Compound	Symmetry	Method	Result
Rb2LiFeF6	Fm-3m	r2SCAN+U	nearest-neighbour Fe–F distance 1.96 Å; nearest-neighbour Li–F distance 2.14 Å; nearest-neighbour Rb–F distance 2.90 Å
IrLaSi	P2₁3, no. 198	r2SCAN meta-GGA	nearest-neighbour Ir–Si distance 2.33 Å; nearest-neighbour La–Ir distance 3.14 Å
Pb2Cd(BO3)2	C2/m	r2SCAN meta-GGA	nearest-neighbour B–O distance 1.36 Å; nearest-neighbour Cd–O distance 2.24 Å; nearest-neighbour Pb–O distance 2.49 Å
NiGaV3Se8	R3m	r2SCAN meta-GGA	nearest-neighbour Ga–Se distance 2.41 Å; nearest-neighbour V–Se distance 2.43 Å; nearest-neighbour Ni–Se distance 2.49 Å